| formula | space group | system | theory | result |
|---|---|---|---|---|
| AuC$_{2}$N$_{3}$ | Cmcm, #63 | +2.4% biaxial strain in the (001) plane | HSE06+D3 | longest Au–X distance (X = first-shell neighbor) 1.952 Å; out-of-plane strain normal to (001) -0.427 % |
| Au$_{3}$Zr | Pmmn, #59 | +3% biaxial strain in the (010) plane | DFT-r2SCAN | longest Au–X distance (X = first-shell neighbor) 3.060 Å; out-of-plane strain normal to (010) -3.427 % |